First-principles data

We ran r2SCAN on tetragonal Ti₅B₂As (space group #140) and found that its ħω_p is 2.29 eV, its RMS Fermi velocity is 1.78 ×10⁵ m/s, its ρ·λ is 19.5 ×10⁻¹⁶ Ω m², its lowest Drude plasma frequency is 2.28 eV, its maximum plasma frequency is 2.30 eV and its ρλ product along the best axis is 17.9 ×10⁻¹⁶ Ω m². When F substituting for S in cubic Ag₇PS₆ (space group #198) (site 12b at 0.11 0.62 0.12, in the growth that favours it most) is calculated with r2SCAN with HSE06 band edges, the defect formation energy at the valence band maximum (q = +1) is -0.17 eV and the defect formation energy at the valence band maximum (q = -1) is 2.62 eV. When Cr2SeS2 (space group Immm) is calculated with r2SCAN, the slope of E_g versus pressure is 9.9 meV/GPa, the calculated hydrostatic deformation potential of the gap (dE_g/dlnV) is -0.79 eV, the calculated derivative of the smallest direct gap with respect to ln V is -1.24 eV, the volume scaling exponent of the magnetic moment is 0.43 and the modulus of hydrostatic compression is 79.5 GPa. We ran PBE0 on the O vacancy next to Al substituting for Zr in HfZrO₄ (space group #7) (an ordered alloy) and found that its binding energy of the complex for Al_Zr× + V_O•• ⇌ (Al_Zr-V_O)•• (> 0 is attractive) is 0.83 eV, its binding energy of the complex for Al_Zr′ + V_O•• ⇌ (Al_Zr-V_O)• (> 0 is attractive) is 1.15 eV, its binding energy of the complex for Al_Zr′ + V_O• ⇌ (Al_Zr-V_O)× (> 0 is attractive) is 0.78 eV, its binding energy of the complex for Al_Zr′ + V_O× ⇌ (Al_Zr-V_O)′ (> 0 is attractive) is 0.28 eV and its binding energy of the complex for Al_Zr′ + V_O′′ ⇌ (Al_Zr-V_O)′′′ (> 0 is attractive) is -0.43 eV. We ran r2SCAN with HSE06 band edges on the O vacancy in monoclinic PbTiO₃ (space group #15) (site 8f at 0.1 0.32 0.42, in the growth that favours it most) (remark: further charges may be stable) and found that its energy of defect formation with the Fermi level at the gap centre is 0.42 eV. When Ge substituting for Sb in tetragonal Hf₂Pd₂AlSb (space group #122) (in the growth that favours it most) is calculated with r2SCAN with HSE06 band edges, the defect formation energy at the valence band maximum (q = 0) is 1.15 eV and the defect formation energy at the valence band maximum (q = -1) is 1.19 eV. When rhombohedral ZnTiO₃ (space group #148) (R-3 order with 38% unlike pairs) is calculated with PBEsol, the calculated VBM–CBM gap is 2.29 eV. Experiment gives ZnTiO3 (cubic) an optical gap of 3.36 eV (direct Tauc plot, phase assigned within multiphase powder, diffuse reflectance Tauc plot). We ran r2SCAN+rVV10 on cubic LaRu₂(100) on top of orthorhombic As₂O₅(100) and found that its closest atomic contact across the interface is 2.26 Å and its interface dipole Δ is -3.82 eV. We ran r2SCAN on orthorhombic Ce₂Zn₅Pb (space group #63) and found that its ε_2^inter(3 eV) is 18 and its ε_2^inter(5 eV) is 7.6. We ran r2SCAN on orthorhombic Hf₂Rh₅Ge (space group #55) and found that its distance between the nearest rhodium and germanium atoms is 2.55 Å and its distance between the nearest hafnium and rhodium atoms is 2.70 Å. When OsB2 on AlN(0001) is calculated with r2SCAN with HSE06 band edges (remark: this method failed its lab check), the Schottky barrier Φ_n is 2.96 eV and the Schottky barrier Φ_p is 2.65 eV. When orthorhombic Ta₄W₃Fe (space group #47) is calculated with r2SCAN, the volume scaling exponent of the magnetic moment is 4.22 and the modulus of hydrostatic compression is 241 GPa. We ran r2SCAN on cubic Pa₇Tl (space group #225) and found that its unscreened free-carrier plasma energy ħω_p is 4.33 eV, its lowest plasmon frequency is 13.03 eV, its −Re(ε)/Im(ε) at a wavelength of 633 nm is 0.45, its solar energy absorption of an opaque layer is 26 %, its VLT (10 nm film) is 11 % and its average imaginary part of the interband relative permittivity (800–2500 nm) is 70. When cubic CaAgAuIn (space group #216) is calculated with r2SCAN, the ε_2^inter(3 eV) is 2.8 and the ε_2^inter(5 eV) is 6.5. When F-43m GaP(110) on Fd-3m Ge(110) is calculated with r2SCAN+rVV10 (remark: this method missed its lab check), the conduction band step from Ge to GaP is 0.38 eV. Experiment gives the interface of Ge with GaP a conduction band offset of 0.77 eV (in size, (110) face, amorphous Ge on GaP(110), photoemission). When orthorhombic Ti₃Ga₄ (space group #71) is calculated with SevenNet-l3i5 (machine-learned potential), the polycrystalline shear modulus in the Voigt-Reuss-Hill approximation is 30.97 GPa, the Young's modulus (Voigt–Reuss–Hill average) is 85.85 GPa, the ν_VRH is 0.386, the v_L (polycrystal) is 5.218 km/s, the shear sound speed (polycrystalline) is 2.248 km/s and the θ_D from elastic constants is 297.9 K.